| Crystal | Symmetry | Case | Functional | Result |
|---|---|---|---|---|
| Zr5S8 | R-3m | - | r2SCAN | color coordinate L* 50; a* 3; CIELAB yellow-blue coordinate b* -26; chroma in the CIE L*a*b* colour space 26 |
| MoP2O8 | P21212 | - | r²SCAN+rVV10 and r²SCAN | position of the strongest infrared absorption band 1058 cm^-1; integrated IR intensity (strongest peak) 2338 km/mol; IR intensity summed over all modes 9284 km/mol; highest polar longitudinal optical phonon frequency 1363 cm^-1 |
| SbOF3 | Imma | - | r²SCAN+rVV10 | CBM effective mass 0.56 m_0 |
| Zn2TeS | P-4m2 | holes | HSE06 with spin–orbit coupling | peak thermoelectric power factor per relaxation time at 300 K 13 ×10¹⁰ W/(m K² s); peak thermoelectric power factor per relaxation time at 600 K 47 ×10¹⁰ W/(m K² s); peak thermoelectric power factor per relaxation time at 900 K 83 ×10¹⁰ W/(m K² s) |
| Cs2Al2P2S | C2/m | - | HSE06 | lowest zone-centre optic mode frequency (negative when imaginary) 49.48 cm^-1 |
| SnRh2LaSb | P4/nmm | - | r2SCAN | 5d-projected local density of states at the Fermi level per eV per lanthanum atom 0.62; 4f-projected local density of states at the Fermi level per eV per lanthanum atom 0.068; 4d-projected local density of states at the Fermi level per eV per rhodium atom 0.54; 5s-projected local density of states at the Fermi level per eV per tin atom 0.022; 5p-projected local density of states at the Fermi level per eV per tin atom 0.32; 5s-projected local density of states at the Fermi level per eV per antimony atom 0.020 |
| HgRu2O6 | P-31m | - | r2SCAN | E_above_hull 36 meV per atom; cohesive energy 4.24 eV/atom; density ρ 7.41 g/cm3; formation energy per atom including spin-orbit coupling -0.888 eV/atom |
| Au2NiLa | Cmcm | - | r2SCAN | volume-specific absorption cross-section σ_abs/V of a small sphere in H₂O (400–700 nm) 19 μm²/μm³; volume-specific absorption cross-section σ_abs/V of a small sphere in H₂O (700–1350 nm) 6.1 μm²/μm³ |
| Bi11O20P | P1 | - | r2SCAN | hole effective mass at 11° from [1−11] 4.8 m_0; hole effective mass at 8° from [10−1] 7.2 m_0; hole effective mass at 6° from [111] 17 m_0 |
| La3Cu4Ga4 | Immm | - | r2SCAN | electronic density of states at the Fermi level N(E_F) 0.75 per eV per atom |
| ZnPdCaSr | R3m | - | r²SCAN+rVV10 | elastic stiffness constant C11 63.4 GPa; elastic stiffness constant C12 36.5 GPa; elastic stiffness constant C13 14.9 GPa; elastic stiffness constant C33 32.2 GPa; elastic stiffness constant C44 8.3 GPa; elastic stiffness constant C14 3.1 GPa |
| ZnCu2SiSeS3 | Cm | - | r2SCAN | elastic stiffness constant C46 -0.5 GPa |